Calculated properties

1. Y$_2$O$_3$ (yttria) in Pbca: DFT-r2SCAN energy above the hull (EAH) 58 meV per atom, atomization energy per atom 7.17 eV atom⁻¹, calculated density 5.24 g/cm3 [experiment: Y2O3 (Ia-3): cohesive energy = 7.257 eV per atom (heats of formation), density = 5.01 g/cm³ (298 K)]
2. CaNa$_2$O$_4$Ti in I$\bar{4}$2m: DFT-r2SCAN energy above the hull (EAH) 83 meV per atom, atomization energy per atom 5.25 eV atom⁻¹, calculated density 2.68 g/cm3
3. VC$_{10}$N$_2$H$_8$F$_3$ in I222: r2SCAN+rVV10 energy above the hull (EAH) 182 meV per atom, atomization energy per atom 5.26 eV atom⁻¹, calculated density 1.89 g/cm3
4. CaAu2F8 in I422: DFT-r2SCAN energy above the hull (EAH) 15 meV per atom, atomization energy per atom 3.51 eV atom⁻¹, calculated density 5.87 g/cm3, E$_{form}$ (SOC) -2.080 eV atom⁻¹
5. KNaAs3 in Fmmm: r2SCAN+rVV10 energy above the hull (EAH) 23 meV per atom, atomization energy per atom 2.71 eV atom⁻¹, calculated density 3.54 g/cm3
6. Br$_2$Se$_2$Th in C2/m: r2SCAN+rVV10 energy above the hull (EAH) 14 meV per atom, atomization energy per atom 4.55 eV atom⁻¹, calculated density 5.66 g/cm3, E$_{form}$ (SOC) -1.602 eV atom⁻¹
7. CaLi$_4$P$_2$ in R$\bar{3}$m: DFT-r2SCAN energy above the hull (EAH) 4 meV per atom, atomization energy per atom 3.13 eV atom⁻¹, calculated density 1.86 g/cm3
8. CeHSe in P6$_3$/mmc: DFT-r2SCAN energy above the hull (EAH) 0.0 meV per atom, atomization energy per atom 4.61 eV atom⁻¹, calculated density 6.40 g/cm3
9. K$_2$Pu$_2$S$_6$U in C2/m: r2SCAN+rVV10 energy above the hull (EAH) 33 meV per atom, atomization energy per atom 4.97 eV atom⁻¹, calculated density 5.20 g/cm3
10. V(BF4)F in C2/c: r2SCAN+U energy above the hull (EAH) 26 meV per atom, calculated density 2.83 g/cm3
11. Ag$_2$F$_7$Zr in C2/c: DFT-r2SCAN energy above the hull (EAH) 16 meV per atom, atomization energy per atom 4.42 eV atom⁻¹, calculated density 6.08 g/cm3
12. InLiMo$_3$O$_8$ in P3m1: DFT-r2SCAN energy above the hull (EAH) 0.0 meV per atom, atomization energy per atom 5.48 eV atom⁻¹, calculated density 6.24 g/cm3